* Cr(110)/rock salt-structured TaN(001): r2SCAN+rVV10 equilibrium wetting angle θeq 86 °, interlayer distance at the interface 2.26 Å